First-principles data

When HgInAsSe (R3m) is calculated with Boltzmann equation in r2SCAN+rVV10 (remark: without scattering by electrons), the ratio of κ$_L$ in the most conductive direction to that in the least conductive at 300 K (Boltzmann transport, r²SCAN) is 1.78, the lattice thermal conductivity along the least conductive direction at 300 K (BTE, r2SCAN) is 0.98 W/(m K) and the average κ$_{lat}$ (r2SCAN+vdW, 300 K) is 1.49 W/(m K).
We ran r2SCAN meta-GGA on K$_2$Cd$_2$TeO$_6$ (C2/m) and found that its mean net atomic charge of K from Bader analysis is 0.86 e, its mean net atomic charge of Cd from Bader analysis is 1.28 e, its mean net atomic charge of Te from Bader analysis is 3.32 e and its mean net atomic charge of O from Bader analysis is -1.27 e.
When Y$_3$MnFeSb$_3$O$_{14}$ (R$\bar{3}$m) is calculated with DFT (PBEsol), the volume per atom is 12 Å³ per atom.
When Sr$_5$Al$_2$As$_6$ (Pbam) is calculated with r2SCAN+rVV10, the incompressibility is 50 GPa.
When Al2VO5 (C2/c) (temperature: 300) is calculated with Boltzmann equation in r2SCAN+U, the r2SCAN+U average phonon linewidth-to-frequency ratio at 300 K is 1.3 % and the relative contribution of phonon coherences to the lattice thermal conductivity at 300 K (BTE, r2SCAN+U) is 4.45 %.
We ran r2SCAN+rVV10 on Cs$_2$NaPmCl$_6$ (Fm$\bar{3}$m) and found that its valence-band separation E$_{v1}$ − E$_{v2}$ is 0.00 eV.
When NaInCl$_4$ (C2/m) is calculated with r2SCAN+rVV10, the mass per unit volume is 3.08 g/cc, the ΔE vs. competing phases is 17 meV per atom and the atomization energy per atom is 3.16 eV/atom.
When ZnSbF7 (Imma) is calculated with r2SCAN meta-GGA, the elastic stiffness constant C$_{11}$ is 81.8 GPa, the elastic stiffness constant C$_{12}$ is 24.9 GPa, the elastic stiffness constant C$_{13}$ is 10.0 GPa, the elastic stiffness constant C$_{22}$ is 58.9 GPa, the elastic stiffness constant C$_{23}$ is 13.5 GPa and the elastic stiffness constant C$_{33}$ is 8.4 GPa.
We ran r2SCAN with spin–orbit coupling on conduction-band electrons in In$_3$AsP$_2$ (Cc) and found that its thermopower at 300 K for a doping level of 1e+18 cm⁻³ is -148 μV/K and its thermopower at 300 K for a doping level of 1e+19 cm⁻³ is -46 μV/K.
When the cubic LaRh$_2$(110)/rhombohedral NaHF$_2$(11$\bar{2}$0) interface is calculated with r2SCAN+rVV10, the minimum atom–atom distance between film and substrate is 1.73 Å and the interface dipole (ID) is 1.14 eV.
When Cr$_5$Ta (P6/mmm) is calculated with HSE06 hybrid DFT, the calculated band gap E$_g$ is 0.0 eV.
We ran r2SCAN meta-GGA on Na$_3$Nd$_2$TbS$_6$ (C2/m) and found that its volume per atom is 24 Å³ per atom.
We ran HSE06 with spin–orbit coupling on mobile holes (h⁺) in Sr$_2$WO$_5$ (C2/c) and found that its thermopower at 600 K for a doping level of 1e+18 cm⁻³ is 697 μV/K, its thermopower at 600 K for a doping level of 1e+19 cm⁻³ is 499 μV/K, its thermopower at 600 K for a doping level of 1e+20 cm⁻³ is 303 μV/K and its thermopower at 600 K for a doping level of 1e+21 cm⁻³ is 126 μV/K.
When EuCrPoO6 (P-31c) is calculated with HSE06 hybrid DFT, the calculated band gap E$_g$ is 1.8 eV.
When NbOBr$_2$I (C2) is calculated with rev-vdW-DF2, the volume per atom is 28 Å³ per atom.
We ran DFT (PBEsol) on AgZn$_2$AlO$_4$ (I$\bar{4}$2m) and found that its elastic constant C$_{44}$ is 31.20 GPa, its highest Γ-point phonon frequency of the simulation cell is 714.9 cm^-1, its ν$_{VRH}$ is 0.404, its longitudinal sound velocity v$_l$ (polycrystalline) is 5.575 km/s, its v$_t$ (polycrystal) is 2.240 km/s and its Debye temperature from elastic constants is 329.3 K.